When ScPtGa in Pnma is calculated with PBE, the total magnetic moment is 0.00 μB/formula unit.

We ran LDA on Re5Si3 in I4/mcm and found that its net magnetic moment is 0.00 μB/formula unit.

When C8H20Br2CoN4O4 in P21/c is calculated with r²SCAN+rVV10, the magnetic moment is 0.00 μB/formula unit.

When BiPo5Te4 in R-3m is calculated with r²SCAN+rVV10, the net magnetic moment is 0.00 μB per formula unit.

When LiZn2InTe4 in P2221 is calculated with r²SCAN+rVV10, the magnetic moment is 0.00 μB per formula unit.

When CaLuPt in Cmcm is calculated with r²SCAN+rVV10, the magnetic moment is 0.00 μB per formula unit.

We ran r2SCAN on Mg2HfN3 in C2/m (remark: the magnetic order is undecided) and found that its total spin moment is 0.56 μB per formula unit.

We ran r2SCAN on Ti5CS4 in R-3m and found that its net magnetic moment is 0.00 μB/formula unit.

When Cs2S3O10 in C2/c is calculated with r²SCAN+rVV10, the net magnetic moment is 0.00 μB/formula unit.

We ran r2SCAN on Cs2CaLuI6 in P-6m2 and found that its magnetic moment per formula unit is 0.00 μB.

We ran r²SCANh on KTi3Cl6 in P-31m and found that its magnetic moment is 0.00 μB per formula unit.

We ran r²SCAN+rVV10 on KNiC2 in P4/mmm and found that its net moment per formula unit is 0.00 μB.

When NaZn4As3 in P4/mmm is calculated with r²SCAN+rVV10, the M_tot per f.u. is 0.00 Bohr magnetons.

We ran PBE on TiS2 in P-3m1 and found that its net magnetic moment is 0.00 μB per formula unit.

When CrB-type VB is calculated with r2SCAN, the total spin moment is 0.00 μB/formula unit.

We ran r²SCAN+U on YCu3O4 in Pm-3n and found that its magnetic moment is 2.0 μB/formula unit.

We ran r2SCAN on Zr2VFe3 in P63/mmc and found that its total spin moment per formula unit is 3.79 μB.

When Cd3Se2S in Cmc21 is calculated with r²SCAN+rVV10, the magnetic moment per formula unit is 0.00 μB.

When Co5Ni in P-62m is calculated with PBEsol, the total magnetic moment per formula unit is 8.56 μB.

We ran PBEsol on HfBH in R-3m and found that its magnetic moment per formula unit is 0.00 μB.

We ran r2SCAN on Cu3VO4 in I-42m and found that its magnetic moment per formula unit is 0.00 μB.

We ran PBEsol+SOC on MnFe5Al6 in P4/mmm and found that its total spin moment is 5.27 μB/formula unit.

We ran BEEF-vdW on Co7Al8 in P4/m (remark: the magnetic order is undecided) and found that its total magnetic moment is 0.00 μB per formula unit.

We ran r2SCAN on BaSr4Tl5 in P4/mmm and found that its magnetic moment is 0.00 μB/formula unit.